Simulation summary

crystal	symmetry	case	theory	remark	result
BaNiF$_{6}$ (11$\bar{2}$0) (R$\bar{3}$m)/GaS (0001) (P6$_{3}$/mmc)	-	-	r2SCAN+rVV10	-	work of separation per unit area 0.26 J/m^2; minimum distance across the interface d$_{min}$ 2.76 Å; interfacial dipole 1.11 eV
Ag$_{5}$F$_{7}$	P$\bar{1}$, triclinic	-	r²SCAN	-	average Bader volume of Ag 16.8 Å^3; average Bader volume of F 12.7 Å^3
HgKCsSe$_{2}$	I$\bar{4}$m2, tetragonal	-	MS1	-	atomic volume 36.0 Å3/atom
ZnTlAsO$_{4}$	P2$_{1}$, monoclinic	-	r²SCAN	signs depend on the cell's orientation	piezoelectric modulus d$_{34}$ -4.9 pC/N; piezoelectric modulus d$_{36}$ -0.5 pC/N
ZnHg$_{3}$SeTe$_{3}$	Pm, monoclinic	-	r²SCAN	-	lowest ω$_{opt}$(Γ) (< 0 if imaginary) 12.36 cm-1
Sr$_{8}$O$_{9}$	Immm, orthorhombic	spin polarization neglected	r²SCAN	-	atomic volume 17.0 Å3/atom
SnSe	Cmcm, orthorhombic	-	r2SCAN+rVV10	-	electron effective mass along b 0.31 m₀; electron effective mass along [100] 0.31 m₀; electron effective mass along the c axis 1.0 m₀
CsCl-type NH$_{4}$Cl	P$\bar{4}$3m, cubic	-	r2SCAN+rVV10	-	isotropic modulus of rigidity 15.8 GPa; isotropic Young's modulus 40.0 GPa; Poisson's ratio (polycrystalline average) 0.270; elastic constant C$_{11}$ 50.0 GPa; elastic constant C$_{12}$ 18.5 GPa; elastic constant C$_{13}$ 18.5 GPa